DFT results

| crystal | symmetry | theory | result |
|---|---|---|---|
| Cl6 Nd1 Pr1 | P-6 | r2SCAN+rVV10 | electron density of states mass 1.2 m_e; effective density of conduction states at 300 K 3.2e+19 per cm³; distance to the next conduction band 0.24 eV; hole mass 2.8 m_e; hole density of states mass 5.9 m_e; effective density of valence states at 300 K 3.6e+20 per cm³ |
| Y3ScO6 | Cmc21 | r2SCAN meta-GGA | electron density of states mass 5.1 m_e; effective density of conduction states at 300 K 2.9e+20 per cm³; distance to the next conduction band 0.52 eV; hole mass 2.6 m_e; hole density of states mass 6.1 m_e; effective density of valence states at 300 K 3.7e+20 per cm³ |
| B1 O8 P2 Rb1 Zn1 | P-1 | r2SCAN meta-GGA | electron density of states mass 0.56 m_e; effective density of conduction states at 300 K 1.1e+19 per cm³; distance to the next conduction band 2.05 eV; hole mass 20 m_e; hole density of states mass 17 m_e; effective density of valence states at 300 K 1.8e+21 per cm³ |
| Ba1 Cu2 Se4 Zr1 | I222 | r2SCAN+rVV10 | electron density of states mass 0.97 m_e; effective density of conduction states at 300 K 2.4e+19 per cm³; distance to the next conduction band 0.25 eV; hole mass 0.58 m_e; hole density of states mass 0.66 m_e; effective density of valence states at 300 K 1.3e+19 per cm³ |
| La12SnGe4S28 | P1 | r2SCAN meta-GGA | electron density of states mass 2.5 m_e; effective density of conduction states at 300 K 9.9e+19 per cm³; distance to the next conduction band 0.51 eV; hole mass 5.9 m_e; hole density of states mass 7.1 m_e; effective density of valence states at 300 K 4.7e+20 per cm³ |
| Ag1 Li2 Np1 O6 | C2/m | r2SCAN meta-GGA | electron density of states mass 2.8 m_e; effective density of conduction states at 300 K 1.2e+20 per cm³; distance to the next conduction band 0.43 eV; hole mass 1.8 m_e; hole density of states mass 3.3 m_e; effective density of valence states at 300 K 1.5e+20 per cm³ |
| orthorhombic Eu<sub>2</sub>TiO<sub>5</sub> | - | r2SCAN meta-GGA | electron density of states mass 10 m_e; effective density of conduction states at 300 K 8.4e+20 per cm³; distance to the next conduction band of its spin 0.00 eV; distance to the conduction bottom of the other spin 2.73 eV; hole mass 6.0 m_e; hole density of states mass 4.6 m_e |
| O3-NaRhO<sub>2</sub> | - | r2SCAN meta-GGA | electron density of states mass 3.3 m_e; effective density of conduction states at 300 K 1.5e+20 per cm³; distance to the next conduction band 0.95 eV; hole mass 6.6 m_e; hole density of states mass 17 m_e; effective density of valence states at 300 K 1.8e+21 per cm³ |
| GST124 (GeSb<sub>2</sub>Te<sub>4</sub>) | R3m | r2SCAN+rVV10 | electron density of states mass 2.3 m_e; effective density of conduction states at 300 K 8.9e+19 per cm³; distance to the next conduction band 0.00 eV; hole mass 0.24 m_e; hole density of states mass 0.52 m_e; effective density of valence states at 300 K 9.5e+18 per cm³ |
| Ca1 Cu3 Fe2 O12 Sb2 | Pn-3 | r2SCAN+U | electron density of states mass 20 m_e; effective density of conduction states at 300 K 2.3e+21 per cm³; distance to the next conduction band of its spin 0.00 eV; distance to the conduction bottom of the other spin 0.06 eV; hole mass 4.1 m_e; hole density of states mass 3.6 m_e |
| ordered CuTe<sub>0.5</sub>Se<sub>1.5</sub> | Cc | r2SCAN meta-GGA | electron density of states mass 0.88 m_e; effective density of conduction states at 300 K 2.1e+19 per cm³; distance to the next conduction band 0.34 eV; hole mass 1.1 m_e; hole density of states mass 2.5 m_e; effective density of valence states at 300 K 9.8e+19 per cm³ |
| Br3 Li1 Pu1 | P2<sub>1</sub>/m | r2SCAN+rVV10 | electron density of states mass 11 m_e; effective density of conduction states at 300 K 9.6e+20 per cm³; distance to the next conduction band of its spin 0.00 eV; distance to the conduction bottom of the other spin 0.96 eV; hole mass 3.3 m_e; hole density of states mass 2.6 m_e |
| O2 Se1 Tl6 | P31m | r2SCAN+rVV10 | electron density of states mass 0.36 m_e; effective density of conduction states at 300 K 5.4e+18 per cm³; distance to the next conduction band 0.32 eV; hole mass 0.42 m_e; hole density of states mass 1.1 m_e; effective density of valence states at 300 K 2.8e+19 per cm³ |
| Cl6 Hg1 Pb1 Tl2 | R3 | r2SCAN+rVV10 | electron density of states mass 0.98 m_e; effective density of conduction states at 300 K 2.4e+19 per cm³; distance to the next conduction band 2.10 eV; hole mass 0.82 m_e; hole density of states mass 2.2 m_e; effective density of valence states at 300 K 8.1e+19 per cm³ |
| Ca1 H6 K1 Rh1 | F-43m | r2SCAN meta-GGA | electron density of states mass 1.2 m_e; effective density of conduction states at 300 K 3.4e+19 per cm³; distance to the next conduction band 2.17 eV; hole mass 48 m_e; distance to the next valence band 0.00 eV |
| Ca1 N4 Ta2 | Cmcm | r2SCAN meta-GGA | electron density of states mass 0.71 m_e; effective density of conduction states at 300 K 1.5e+19 per cm³; distance to the next conduction band 0.46 eV; hole mass 0.66 m_e; hole density of states mass 0.61 m_e; effective density of valence states at 300 K 1.2e+19 per cm³ |